Calculated properties

When tetragonal Rb2Li2SeTe (space group P4mm) is calculated with PBEsol, the electron effective mass is 0.24 m_e.

When RbSrZnCl5 (space group C2/c) is calculated with r2SCAN+rVV10, the electron effective mass is 0.48 m_e.

When monoclinic CaCu2SiTe3S (space group Pc) is calculated with PBEsol+D3(BJ) (remark: doubtful), the electron effective mass is 0.56 m_e.

When C10H4Br2N4S4 (space group P21/c) (at 2 GPa) is calculated with HISS, the electron effective mass is 1.36 m_e.